PET-OMat-S+D3(BJ) (machine-learned potential) gives oxygen difluoride [I4<sub>1</sub>/amd] a unit-cell volume (Z = 8) of 401.7 Å³ and a volume per atom of 16.74 Å³.
r²SCAN+rVV10 predicts that AlB<sub>3</sub>N<sub>2</sub>As<sub>2</sub> [P3m1] has a unit-cell volume (Z = 1) of 95.81 Å³ and a volume per atom of 11.98 Å³.
PBEsol predicts that Zn<sub>5</sub>Se<sub>2</sub>Te<sub>3</sub> [I-4m2] has a unit-cell volume of 513.4 Å³, a number of atoms in the cell of 20 and a volume per atom of 25.67 Å³.
PBE+D3 predicts that CaCu<sub>2</sub>GeSe<sub>4</sub> [I-4] has a unit-cell volume (Z = 2) of 393.6 Å³.
r²SCAN+rVV10 predicts that NbTeF<sub>2</sub> [C2/m] has a unit-cell volume of 297.4 Å³, a number of formula units Z of 4 and a volume per atom of 18.59 Å³.
rev-vdW-DF2 predicts that TiSe3 [P21/m] has a unit-cell volume (8 atoms) of 170.4 Å³.
PET-OMAD-S (machine-learned potential) gives Hf<sub>2</sub>TiN<sub>3</sub> (hafnium titanium nitride) [C2/c] a unit-cell volume of 257.7 Å³ and a number of formula units Z of 4.
r²SCAN predicts that cubic CaZrO3 [Pm-3m] has a unit-cell volume (Z = 1) of 69.63 Å³.
r²SCAN gives intermetallic Pt<sub>2</sub>AuGa<sub>2</sub> [P4/mbm] a unit-cell volume (10 atoms) of 157.1 Å³ and a volume per atom of 15.71 Å³.
optB86b-vdW gives ZrSiBr [P4/nmm] a unit-cell volume (6 atoms) of 124.9 Å³.
r²SCAN+D4 predicts that TeCl<sub>4</sub>F<sub>2</sub> [I4/m] has a unit-cell volume (14 atoms) of 343.7 Å³.
BLYP gives In<sub>2</sub>AlSb<sub>3</sub> (indium aluminum antimonide) [P3m1] a unit-cell volume (12 atoms) of 438.8 Å³.
optB86b-vdW gives KCuSe [P63/mmc] a unit-cell volume of 143.9 Å³, a number of atoms in the cell of 6 and a volume per atom of 23.98 Å³.
r²SCAN+rVV10 predicts that Pb<sub>2</sub>Te<sub>3</sub> (lead telluride) [C2/c] has a unit-cell volume (20 atoms) of 684.2 Å³.
r²SCAN predicts that Y17Zr2N21 [Pmmm] has a unit-cell volume of 1171 Å³ and a number of formula units Z of 2.
PET-MAD-S 1.6 (machine-learned potential) predicts that Cd4SSeTe2 [R3m] has a unit-cell volume (hexagonal axes, 24 atoms) of 743.1 Å³.
PET-OMat-S (machine-learned potential) predicts that Ba2SrIn [I-4] has a unit-cell volume of 1568 Å³, a number of atoms in the cell of 32 and a volume per atom of 49.01 Å³.
r²SCAN+rVV10 gives Sr3As10P4 [P21/c] a unit-cell volume of 854.1 Å³ and a number of formula units Z of 2.
PBEsol gives WC-type ZrSe a unit-cell volume of 38.84 Å³ and a number of formula units Z of 1.
r²SCAN predicts that Be<sub>3</sub>ZnS<sub>2</sub>Te<sub>2</sub> [R3m] has a unit-cell volume (hexagonal axes) of 474.6 Å³, a number of atoms in the cell of 24 and a volume per atom of 19.77 Å³.
r²SCAN gives Y2ZrSiO7 [Cm] a unit-cell volume of 321.5 Å³ and a number of formula units Z of 2.
r²SCAN predicts that intermetallic Y<sub>4</sub>PtCu<sub>3</sub> [Pmm2] has a unit-cell volume (Z = 1) of 173.9 Å³.
MACE-MPA-0+D3(BJ) (machine-learned potential) gives Hg4CdTe5 [Imm2] a unit-cell volume of 706.1 Å³ and a number of formula units Z of 2.
r²SCAN gives Cs<sub>3</sub>BiV<sub>2</sub>O<sub>8</sub> (cesium bismuth vanadium oxide) [P-3m1] a unit-cell volume (14 atoms) of 274.8 Å³.
PBE gives ScCuS<sub>2</sub> (scandium copper sulfide) [P3m1] a unit-cell volume of 73.58 Å³ and a number of formula units Z of 1.
MACE-MPA-0 (machine-learned potential) gives intermetallic Fe<sub>10</sub>CoPd [C2/m] a unit-cell volume of 292.7 Å³, a number of formula units Z of 2 and a volume per atom of 12.20 Å³.
r²SCAN+U gives NiVF<sub>8</sub> (nickel vanadium fluoride) [C2/m] a unit-cell volume of 242.0 Å³, a number of atoms in the cell of 20 and a volume per atom of 12.10 Å³.
PET-OMAD-S (machine-learned potential) gives SiGe [P-6m2] a unit-cell volume of 84.88 Å³, a number of formula units Z of 2 and a volume per atom of 21.22 Å³.
r²SCAN predicts that calcium magnesium oxide [Pmmn] has a unit-cell volume (Z = 2) of 92.62 Å³.
PET-OMat-S (machine-learned potential) predicts that Y<sub>2</sub>AgHgGa<sub>4</sub>Al<sub>2</sub> [C222] has a unit-cell volume of 397.5 Å³, a number of atoms in the cell of 20 and a volume per atom of 19.87 Å³.
r²SCAN predicts that Pb3Mg2Se2Te3 [Immm] has a unit-cell volume (Z = 2) of 590.0 Å³.
AM05 gives B8 magnesium telluride a unit-cell volume of 105.7 Å³, a number of atoms in the cell of 4 and a volume per atom of 26.43 Å³.